Simulation summary

double half-Heusler Ti2Ni2InSb, holes
functional: r2SCAN + spin-orbit coupling
remark: The undoped crystal's own electrons and holes change the coefficient by 10 μV/K or more up to 10¹⁹ per cm³ at 600 K and up to 10²⁰ at 900 K, and the second set's often at heavier doping and lower temperature too. Those values, of which some even have their sign reversed, hang on the gap, and on giving electrons and holes the same relaxation time. HSE06 gives these bands a gap of 0.60 eV
thermoelectric power at 600 K and a carrier density of 1e+18 cm⁻³: -40 μV/K
thermoelectric power at 600 K and a carrier density of 1e+19 cm⁻³: 439 μV/K
thermoelectric power at 600 K and a carrier density of 1e+20 cm⁻³: 369 μV/K
thermoelectric power at 600 K and a carrier density of 1e+21 cm⁻³: 178 μV/K